First-principles data

According to OFR2, MnPt9Au2 (space group P4/mmm) ((100) biaxial strain, ε = -0.75%) has a density of states within about 0.4 eV of the Fermi energy of 0.919 states/eV per atom, a spin polarisation in the vicinity of the Fermi level of 6.39 % and a highest spin magnetic moment among all atomic sites of 3.820 Bohr magnetons.

According to HSE06 hybrid DFT, Y6Te3Se2 (space group C2/m) has a density of states within about 0.4 eV of the Fermi energy of 0.479 states/eV per atom.

At the GGA-PBEsol level, a neutral Pt antisite on the Sn site in half-Heusler MgPtSn (supercell size: 24 atoms) shows a density of states within about 0.4 eV of the Fermi energy of 0.447 states/eV per atom.

At the OFR2 level, NbIr (space group Pnma) shows a density of states within about 0.4 eV of the Fermi energy of 0.737 states/eV per atom.

According to r2SCAN meta-GGA, HfTi4N (space group C2/c) (+2.4% biaxial strain in the (010) plane) has a density of states within about 0.4 eV of the Fermi energy of 0.847 states/eV per atom, an E(ε) − E(0) of 11.96 meV per atom and a mean biaxial stress (tension positive) of 5.084 GPa.

At the r2SCAN+SOC level, BaPd3Ga4 (space group P4/mmm) shows a density of states within about 0.4 eV of the Fermi energy of 0.418 states/eV per atom.

At the HSE06 hybrid DFT level, a neutral Ge monovacancy (site 3 of 3) in Sn2Si6C5Ge3 (space group Pm) (supercell size: 32 atoms) shows a density of states within about 0.4 eV of the Fermi energy of 0.110 states/eV per atom.

At the r2SCAN meta-GGA level, a neutral Ni vacancy in SrNiSi (space group P4/nmm) (24-atom cell) shows a density of states within about 0.4 eV of the Fermi energy of 0.580 states/eV per atom.

At the vdW-DF-cx level, substitutional As on the P site in Ti8C3P2N3 (space group P-3m1) (dopant: As, 25%) shows a density of states within about 0.4 eV of the Fermi energy of 0.358 states/eV per atom.

According to r2SCAN meta-GGA, a neutral V vacancy (8-fold site) in V3Pd2 (space group I4/mmm) (25-atom cell) has a density of states within about 0.4 eV of the Fermi energy of 0.862 states/eV per atom.

At the HSEsol level, V4InAlC2 (space group P-6m2) shows a density of states within about 0.4 eV of the Fermi energy of 0.414 states/eV per atom.

At the HSE06 hybrid DFT level, CoV (space group Pm-3m) shows a density of states within about 0.4 eV of the Fermi energy of 0.258 states/eV per atom, a spin polarisation in the vicinity of the Fermi level of 61.99 % and a highest spin magnetic moment among all atomic sites of 1.852 Bohr magnetons.

According to MS-PBEl, La8Ge5Bi (space group I-4) (remark: doubtful: the cell isn't fully relaxed) has a density of states within about 0.4 eV of the Fermi energy of 0.602 states/eV per atom.

According to optB88-vdW, substitutional Ge on the P site in BaGaP2O8 (space group C2/m) (substituted fraction x = 1/6) has a density of states within about 0.4 eV of the Fermi energy of 0.751 states/eV per atom.

At the WC level, CsMnC3N3 (space group Fm-3m) (-1.5% uniaxial deformation along [111]) shows a density of states within about 0.4 eV of the Fermi energy of 0.226 states/eV per atom, a spin polarisation in the vicinity of the Fermi level of -92.71 % and a highest spin magnetic moment among all atomic sites of 1.399 Bohr magnetons.

According to HSE06 hybrid DFT, IrCoCu2Al6 (space group P-3m1) (P-3m1 chemical order, 0% hetero-pairs) has a density of states within about 0.4 eV of the Fermi energy of 0.207 states/eV per atom.